We ran r2SCAN+rVV10 on Ag2 Rh1 Se5 Si1 (space group #2) and found that its unit cell volume (18 atoms) is 410.4 Å³.

We ran r2SCAN on Ca1 Ni1 Si1 (space group #62) and found that its unit cell volume is 202.9 Å³, its number of atoms in the cell is 12 and its volume per atom is 16.91 Å³.

We ran LDA on InP (space group P-6m2) and found that its unit cell volume is 41.39 Å³ and its number of atoms in the cell is 2.

We ran PET-MAD-S 1.6 (machine-learned potential) on 27R-silicon carbide (space group #160) and found that its unit cell volume (hexagonal axes) is 559.2 Å³ and its number of formula units Z is 27.

When tin carbide (space group #186) is calculated with PBEsol, the unit cell volume is 255.0 Å³ and the number of formula units Z is 8.

When In2AlGaSb3As (space group Cm) is calculated with r2SCAN, the unit cell volume (16 atoms) is 485.4 Å³.

When NbPtSi (space group Pnma) is calculated with r2SCAN, the unit cell volume is 182.3 Å³, the number of atoms in the cell is 12 and the volume per atom is 15.19 Å³.

We ran rev-vdW-DF2 on Cd1 Se1 Sn1 Te1 (space group #160) and found that its unit cell volume (hexagonal axes, 12 atoms) is 402.8 Å³ and its volume per atom is 33.57 Å³.